Within r2SCAN meta-GGA, Y$_{12}$Ni$_5$Al$_2$ in #44 is found to have a volume of the conventional unit cell (38 atoms) of 937.8 Å³ and a volume per atom of 24.68 Å³.
CaRh6Sb4 in P-6m2 was studied in r2SCAN meta-GGA, where its volume of the unit cell equals 199.2 Å³, its number of formula units Z equals 1 and its volume per atom equals 18.11 Å³.
CuInSnS$_4$ in #74 was studied in r²SCAN+rVV10, where its unit cell volume (Z = 4) equals 575.1 Å³.
Within r²SCAN+SOC, SrMgAl$_4$ in #191 is found to have a unit cell volume (Z = 1) of 134.7 Å³.
SnGeSSe3 in P3m1 was studied in HSE06+D3, where its unit cell volume equals 288.3 Å³ and its number of formula units Z equals 2.
Within CHGNet 0.3.0 (machine-learned potential), CsCl-type TlI in Pm-3m is found to have a cell volume (Z = 1) of 76.70 Å³ and a volume per atom of 38.35 Å³.
BaCaZn$_2$Al$_2$ in #164 was studied in r2SCAN meta-GGA, where its volume of the conventional unit cell equals 151.3 Å³, its number of formula units Z equals 1 and its volume per atom equals 25.22 Å³.
Nb$_8$MoW in #2 was studied in PET-OMat-S (machine-learned potential), where its unit cell volume equals 177.7 Å³ and its number of formula units Z equals 1.
Within DFT-LDA, HfZrGe2 in P4/mmm is found to have a cell volume of 76.28 Å³ and a number of formula units Z of 1.
OsSi2 in Fm-3m was studied in SCAN, where its volume of the unit cell (Z = 4) equals 179.9 Å³.
Within DFT (PBEsol), CoPd in #187 is found to have a volume of the conventional unit cell (2 atoms) of 25.65 Å³.
Within r2SCAN meta-GGA, Yb$_3$Pt$_4$ in #148 is found to have a cell volume (hexagonal axes) of 836.2 Å³, a number of atoms in the cell of 42 and a volume per atom of 19.91 Å³.
Within DFT-LDA, CaZrAs$_2$ in #166 is found to have a unit-cell volume (hexagonal axes) of 259.4 Å³, a number of atoms in the cell of 12 and a volume per atom of 21.61 Å³.
Within r2SCAN meta-GGA, Sr$_2$MgZn in #123 is found to have a volume of the unit cell (4 atoms) of 131.7 Å³.
Within r2SCAN meta-GGA, monoclinic Ag$_3$VO$_4$ is found to have a unit cell volume of 462.4 Å³, a number of atoms in the cell of 32 and a volume per atom of 14.45 Å³.
Within r²SCAN+rVV10, NbVO$_5$ in #62 is found to have a cell volume V of 458.6 Å³ and a number of formula units Z of 4.